| Formula | Symmetry | Case | Method | Remark | Result |
|---|---|---|---|---|---|
| Sc3InAlN5 | #107 | - | PBEsol | - | minimum optical phonon frequency ω_min at the Γ point (imaginary modes negative) -68.81 cm-1 |
| SrNiIn | C2/m | - | r2SCAN | - | Re(ε) at 633 nm -4.7; imaginary part of the dielectric function at 633 nm 13 |
| ordered BiSb0.5As0.5 | #166 | - | r2SCAN+rVV10 | - | heat of formation 0.04 eV atom⁻¹ |
| SrGa4Te7 | #31 | - | r2SCAN+rVV10 shifted to the HSE06 gap | - | zero-frequency electronic refractive index 2.87; optical permittivity ε_opt 8.26; index of refraction at 589 nm 3.39; long-wavelength birefringence 0.138; 589 nm birefringence 0.205; lowest photon energy with direct absorption coefficient α_dir ≥ 1 μm⁻¹ 2.00 eV |
| TbCo12B6 | #166 | - | r2SCAN | - | g(EF) 0.58 per eV per atom |
| ScAlTeO6 | #102 | - | r2SCAN+rVV10 | - | magnetic moment 0.00 μ_B/atom |
| YInTeO6 | P-31c | holes | HSE06 + SOC | The holes are so heavy that they may hop rather than move in bands, which the calculation assumes | thermopower S with 1e+18 carriers/cm³ at 900 K 921 uV/K; thermopower S with 1e+19 carriers/cm³ at 900 K 722 uV/K; thermopower S with 1e+20 carriers/cm³ at 900 K 524 uV/K; thermopower S with 1e+21 carriers/cm³ at 900 K 326 uV/K |
| AlF3(01-12)/RbBr(100) stack | - | - | r2SCAN+rVV10 | - | separation work 0.340 J/m^2; shortest film–substrate distance 2.58 Å; interface dipole potential 1.45 eV |
| InS | Pnnm | O on S's site, in the growth that favours it most | r2SCAN with HSE06 band edges | - | formation energy in the +2 charge state with the Fermi level at the valence band maximum 1.15 eV; formation energy in the 0 charge state with the Fermi level at the valence band maximum 0.49 eV; formation energy in the -2 charge state with the Fermi level at the valence band maximum 5.31 eV |
| Mg16AgZn12 | #8 | - | r2SCAN | - | N_4d(EF) of Ag in states/(eV·Ag atom) 0.031; N_3d(EF) of Zn in states/(eV·Zn atom) 0.006 |
| K3Ba2UTe6 | #12 | - | r2SCAN+rVV10 | - | effective mass of holes at 3° to the a-axis 1.2 mₑ; hole effective mass along the b axis 1.8 mₑ; m* of holes at 3° from the normal to (001) 5.0 mₑ |
| BaSrTi2O6(110) [perovskite (100)]/CaHCl(001) stack | - | - | r2SCAN+rVV10 | - | shortest film–substrate distance 2.77 Å |